Computed values

At the r2SCAN level, Ba2Al7Sn (space group P-4m2) shows a D(E_F) of 0.22 per eV per atom.
At the r2SCAN level, RbCu2CrS4 (space group Ama2) shows a D(E_F) of 0.31 per eV per atom.
According to r2SCAN, Ni2 Sn1 Zn1 (space group Fm-3m, #225) has a D(E_F) of 0.42 per eV per atom.
At the r2SCAN level, Ag1 Ga2 Y1 (space group Cmcm, #63) shows a D(E_F) of 0.36 per eV per atom.
According to r2SCAN, Ga1 Nb6 Sn1 (space group Amm2, #38) has a D(E_F) of 0.56 per eV per atom.
At the r2SCAN level, Ba3 Ga4 In7 (space group C2/m, #12) shows a D(E_F) of 0.39 per eV per atom.
At the r2SCAN level, Cr1 Fe2 Rh3 (space group Cmmm, #65) shows a D(E_F) of 0.74 per eV per atom.
At the r2SCAN level, Al5 Cu2 Zr1 (space group I4/mmm, #139) shows a D(E_F) of 0.24 per eV per atom.
At the r2SCAN level, Al4 Ga2 La1 (space group Cmmm, #65) shows a D(E_F) of 0.49 per eV per atom.
According to r2SCAN, TbCo4B4 (space group P42/nmc) has a D(E_F) of 0.38 per eV per atom.
At the r2SCAN level, Co2 Ni1 Pt1 (space group I-4m2, #119) shows a D(E_F) of 0.69 per eV per atom.
At the r2SCAN level, Sc5Fe2Au (space group I4/mcm) shows a D(E_F) of 0.69 per eV per atom.
According to r2SCAN, Cr9 Ru4 (space group R-3m, #166) has a D(E_F) of 1.00 per eV per atom.
At the r²SCAN+rVV10 level, Ni1 Rh1 Sr2 (space group R3m, #160) shows a D(E_F) of 1.13 per eV per atom.
At the r2SCAN level, Al3 Cu1 Ti6 (space group P2_1/m, #11) shows a D(E_F) of 0.56 per eV per atom.
According to r2SCAN, Au2 Co1 La6 N1 (space group P2_1/c, #14) has a D(E_F) of 0.92 per eV per atom.
At the r2SCAN level, Er3 Pt4 (space group R-3, #148) shows a D(E_F) of 0.33 per eV per atom.
According to r2SCAN, As2 Cu1 La2 O2 Zn1 (space group P-4m2, #115) has a D(E_F) of 0.26 per eV per atom.
According to r2SCAN, Sr2Au6Ga (space group Fm-3m) has a D(E_F) of 0.27 per eV per atom.
According to r2SCAN, Nb2 Ta4 W5 (space group P-1, #2) has a D(E_F) of 0.82 per eV per atom.
According to r²SCAN+rVV10, AuSnSe4 (space group C2/m) has a D(E_F) of 0.29 per eV per atom.
According to r2SCAN, Ga2 N1 V3 (space group P4_132, #213) has a D(E_F) of 0.45 per eV per atom.
According to r2SCAN, Al9 Rh3 Zr2 (space group C2/c, #15) has a D(E_F) of 0.14 per eV per atom.
According to r2SCAN, RhPd3In4 (space group P4/mmm) has a D(E_F) of 0.36 per eV per atom.
According to r2SCAN, Sc4Rh2PtSn (space group R-3m) has a D(E_F) of 0.40 per eV per atom.
According to r2SCAN, Fe4 Pt2 Rh3 (space group C2/m, #12) has a D(E_F) of 0.57 per eV per atom.
According to r2SCAN, Mn1 Ni1 Zn2 (space group I4/mmm, #139) has a D(E_F) of 0.45 per eV per atom.
According to r2SCAN, Hf1 In1 Nb2 (space group P4/mmm, #123) has a D(E_F) of 0.97 per eV per atom.
At the r2SCAN level, Ir1 Mg1 O6 Ru1 (space group P-31c, #163) shows a D(E_F) of 0.41 per eV per atom.
According to r2SCAN, La6RuGa2 (space group P-62m) has a D(E_F) of 0.93 per eV per atom.
At the r2SCAN level, PdPt3Ge4 (space group Pm) shows a D(E_F) of 0.25 per eV per atom.
According to r2SCAN, Be4 Co1 Cu3 (space group P4/mmm, #123) has a D(E_F) of 0.24 per eV per atom.